Formula & Symmetry & Theory & Result \\
\hline
Hf$_{3}$CuAu$_{2}$Al$_{3}$ & #189 & DFT (r2SCAN) & interband ε$_{2}$ at 0.5 eV 58; interband ε$_{2}$ at 0.75 eV 42; interband ε$_{2}$ at 1 eV 39; interband ε$_{2}$ at 1.25 eV 34; interband ε$_{2}$ at 1.5 eV 32; interband ε$_{2}$ at 2 eV 23 \\
Nb2VPt & P42/mmc & DFT (r2SCAN) & interband ε$_{2}$ at 0.5 eV 119; interband ε$_{2}$ at 0.75 eV 76; interband ε$_{2}$ at 1 eV 65; interband ε$_{2}$ at 1.25 eV 52; interband ε$_{2}$ at 1.5 eV 47; interband ε$_{2}$ at 2 eV 34 \\
ReAl$_{6}$ & #63 & DFT (r2SCAN) & interband ε$_{2}$ at 0.5 eV 26; interband ε$_{2}$ at 0.75 eV 30; interband ε$_{2}$ at 1 eV 22; interband ε$_{2}$ at 1.25 eV 21; interband ε$_{2}$ at 1.5 eV 24; interband ε$_{2}$ at 2 eV 30 \\
PtAsTe$_{4}$ & #12 & r2SCAN+rVV10 & interband ε$_{2}$ at 3 eV 11; interband ε$_{2}$ at 5 eV 4.8 \\
Nb6PtCu & Pm-3 & DFT (r2SCAN) & interband ε$_{2}$ at 3 eV 17; interband ε$_{2}$ at 5 eV 10 \\
Mo$_{2}$Rh$_{6}$Pt & #12 & DFT (r2SCAN) & interband ε$_{2}$ at 0.5 eV 209; interband ε$_{2}$ at 0.75 eV 130; interband ε$_{2}$ at 1 eV 78; interband ε$_{2}$ at 1.25 eV 68; interband ε$_{2}$ at 1.5 eV 59; interband ε$_{2}$ at 2 eV 50 \\
NbPdCu & #187 & DFT (r2SCAN) & interband ε$_{2}$ at 0.5 eV 41; interband ε$_{2}$ at 0.75 eV 27; interband ε$_{2}$ at 1 eV 25; interband ε$_{2}$ at 1.25 eV 26; interband ε$_{2}$ at 1.5 eV 31; interband ε$_{2}$ at 2 eV 21 \\
Sr$_{3}$Tl$_{2}$Pb & #65 & DFT (r2SCAN) & interband ε$_{2}$ at 0.5 eV 84; interband ε$_{2}$ at 0.75 eV 51; interband ε$_{2}$ at 1 eV 28; interband ε$_{2}$ at 1.25 eV 19; interband ε$_{2}$ at 1.5 eV 14; interband ε$_{2}$ at 2 eV 6.4 \\